First-principles data

Sr<sub>2</sub>PN<sub>3</sub> [#63]
functional: r2SCAN
splitting of the top two valence bands: 0.07 eV

Cs2TiOF4 [Cmcm]
functional: r2SCAN
splitting of the top two valence bands: 0.00 eV

CuIrS<sub>2</sub> [#10]
functional: r2SCAN
splitting of the top two valence bands: 0.48 eV

Cs<sub>3</sub>Ag<sub>2</sub>PdF<sub>9</sub> [#164]
functional: r2SCAN
splitting of the top two valence bands: 0.00 eV